crystal & space group & functional & result \\
\hline
monoclinic Cu10InSn & C2/m & vdW-DF3-opt2 & unit cell volume (Z = 2) 316.8 Å³ \\
hexagonal Pd4GeSi & P-6 & r²SCAN & unit cell volume 262.6 Å³; number of formula units Z 3 \\
GeSi5N8 & R-3m & PBEsol & unit cell volume (hexagonal axes, 42 atoms) 362.7 Å³; volume per atom 8.636 Å³ \\
monoclinic TaNbMo2As8 & Pm & PBEsol & unit cell volume 205.4 Å³; number of formula units Z 1 \\
monoclinic CaBiS2Br & C2/m & PBEsol & unit cell volume (20 atoms) 529.0 Å³ \\
hexagonal ZrMo2N3 & P-6m2 & HSE06 & unit cell volume 125.0 Å³; number of atoms in the cell 12 \\
MAB phase manganese aluminium boride & Cmmm & r2SCAN+rVV10 & unit cell volume (Z = 2) 95.10 Å³; volume per atom 9.510 Å³ \\
Sn2WMoSe8 & P3m1 & rVV10 & unit cell volume 285.8 Å³; number of atoms in the cell 12 \\
tetragonal LuCuAs2 & P4/nmm & r²SCAN & unit cell volume (8 atoms) 143.4 Å³ \\
trigonal Fe2Co5Cu3 & P3m1 & EAM (force field) & unit cell volume 114.2 Å³; number of atoms in the cell 10; volume per atom 11.42 Å³ \\
monoclinic MgAl6GeP8 & Pm & r²SCAN & unit cell volume 334.7 Å³; number of atoms in the cell 16 \\
RbGaBiH & P3m1 & r²SCAN & unit cell volume (Z = 1) 111.3 Å³ \\